| Compound | Symmetry | System | Functional | Remark | Result |
|---|---|---|---|---|---|
| half-Heusler ZrPdSn | - | (210) slab | r2SCAN | - | surface energy 1.86 J/m2 |
| CaGa2P2 | P63/mmc | - | HSE06 | - | calculated band gap 0.76 eV |
| Ba4Ni3H12 | #229 | wavelength: 555, thickness: 200 | PBEsol, for the best-conducting or the mean polarisation | above a zero of ε1 at 0.33 eV that is too damped to count | energy of the lowest plasmon for the best-conducting or the mean polarisation 1.59 eV |
| amorphous In34Mg30Zn25Ga11 oxide | - | - | r2SCAN+rVV10 | a learned potential made the glass | harmonic heat capacity (100 K) 0.203 J/(g K); harmonic heat capacity (150 K) 0.305 J/(g K); harmonic heat capacity (200 K) 0.384 J/(g K); harmonic heat capacity (250 K) 0.441 J/(g K); harmonic heat capacity (300 K) 0.481 J/(g K); harmonic heat capacity (400 K) 0.531 J/(g K) |
| C15H14O7 | #4 | - | r2SCAN+rVV10 shifted to the HSE06 gap | - | refractive index at long wavelengths 1.66; electronic permittivity 2.74; refractive index at 589 nm 1.68; birefringence at long wavelengths 0.049; birefringence at 589 nm 0.057; Abbe number 33 |
| Ag2UO2(PO4)2 | #12 | - | r2SCAN | - | volume 14.7 Å³/atom |
| Li3AmSb2 | P-3m1 | at 300 K | r2SCAN | metallic, and in good metals electrons carry most of the heat; the lattice part leaves out scattering by electrons, so may be too high | lattice thermal conductivity 4.3 W/(m K); isotopically pure lattice thermal conductivity 4.4 W/(m K); lattice thermal conductivity in 100 nm grains 2.6 W/(m K); lattice thermal diffusivity 2.6 mm²/s; isochoric heat capacity 1.70 MJ/(m³ K); heat capacity weighted anharmonic linewidth percent of frequency 2.9 |
| BaMgAu2Zn2 | #164 | (0001) slab, a half-occupied layer of Ba termination above AuZn | r2SCAN | - | outer atoms move out from slab middle (Ba) -0.34 Å |
| Y4Sn2N | I4/mmm | - | r2SCAN | - | resistivity times mean free path along worst axis 34.4 ×10⁻¹⁶ Ω m²; spin polarisation of current 23 % |
| NbGaCl6 | R-3 | - | PBEsol | doubtful | mean electronic relative permittivity 7.018; long-wavelength refractive index (mean over directions) 2.649 |
| Er3Ir3Ga8 | #71 | - | r2SCAN | - | superconducting temperature at other mu star without 4f moments (0.10) 1.6 K; superconducting temperature at other mu star without 4f moments (0.16) 0.45 K |
| tricopper silicide | #221 | (111) slab, 6.2 Å film | HSE03 | - | calculated band gap 0.00 eV |
| Zr4P3S | #166 | - | r2SCAN | - | permittivity at 633 nm (ε1) -6.0; permittivity at 633 nm (ε2) 11 |
| SrCaMg2Bi4 | #107 | - | r2SCAN+rVV10 | - | shear modulus 25.3 GPa; Young's modulus 61.7 GPa; Poisson ratio 0.22; density 6.90 g/cm³; hydrostatic bulk modulus 35.6 GPa; universal anisotropy index 0.32 |
| Sr5B4TeO14 | #128 | - | r2SCAN | - | bulk modulus 86 GPa |
| SrLaIn | Pnma | - | derived from r2SCAN and from the RPA on formation and cohesion (on r2SCAN's orbitals) | - | excess of the RPA's formation energy over the functional's 0.081 eV per atom |